Simulation summary

formula; space group; functional; result
PtRu; P4/nmm; r2SCAN meta-GGA; "volume of the unit cell 57.56 Å³; number of formula units Z 2"
ScB3O6; P63/m; r2SCAN meta-GGA; volume of the conventional unit cell (20 atoms) 258.2 Å³
titanium oxybromide (TiOBr); Pmmn; rev-vdW-DF2; conventional cell volume (Z = 2) 107.4 Å³
Pb4Se5S3; Cm; DFT (PBEsol); "unit-cell volume (24 atoms) 644.3 Å³; volume per atom 26.85 Å³"
CdGeAs2; Pmc21; r2SCAN meta-GGA; conventional cell volume (8 atoms) 202.9 Å³
Ca₂LiSbO; P4/mmm; DFT (PBEsol); "unit cell volume 96.81 Å³; number of formula units Z 1"
Sn₂CGe; P3m1; DFT (PBE); "unit cell volume 90.85 Å³; number of formula units Z 1; volume per atom 22.71 Å³"
MoWV₂Si₄; Pmm2; DFT (PBEsol); "cell volume 109.8 Å³; number of formula units Z 1"
CuBaTe₂; P4/nmm; r²SCAN+rVV10; "unit cell volume 243.8 Å³; number of formula units Z 2; volume per atom 30.47 Å³"
cubic Sn₃Y; -; r2SCAN meta-GGA; "unit cell volume 103.6 Å³; number of formula units Z 1"
W2MnB2; P4/mbm; r²SCAN+rVV10; "volume of the conventional unit cell 105.5 Å³; number of atoms in the cell 10"
FeInLa₂O₆; R-3; DFT (PBEsol); unit cell volume (hexagonal axes, 30 atoms) 388.9 Å³
BeCsBr₃; C2/m; r²SCAN+rVV10; cell volume (20 atoms) 635.6 Å³
TaLaSr₂O₆; R-3; HSE06 hybrid DFT; conventional cell volume (hexagonal axes, Z = 3) 455.9 Å³
BiMgCsBr₆; P312; DFT-LDA; "unit cell volume (Z = 1) 332.9 Å³; volume per atom 36.98 Å³"
NiIn4; I4/mmm; DFT (PBE); "cell volume 225.0 Å³; number of formula units Z 2"
CuPdV₂; P4/mmm; r²SCAN+SOC; "volume of the conventional unit cell 52.63 Å³; number of formula units Z 1"
dysprosium(III) sulfide (Dy₂S₃); Pnma; LAK; "volume of the conventional unit cell 443.4 Å³; number of formula units Z 4"
Ag₅MgCa₄; P4/mmm; r2SCAN meta-GGA; cell volume (Z = 1) 236.1 Å³
calcium zirconium selenide (CaZrSe₃); Pnma; r²SCAN+rVV10; unit cell volume (20 atoms) 492.2 Å³
Ga₂Au₂Y; I4/mmm; DFT-LDA; "unit-cell volume 189.3 Å³; number of atoms in the cell 10"
Fe₄C; P-43m; DFT (PBE); "unit cell volume 57.21 Å³; number of atoms in the cell 5"
AlFrPo₂; C2/c; r²SCAN+rVV10; "unit cell volume 691.4 Å³; number of atoms in the cell 16"
CuPb₂Ge₂O₇; C2/c; r2SCAN meta-GGA; "unit-cell volume 765.1 Å³; number of atoms in the cell 48; volume per atom 15.94 Å³"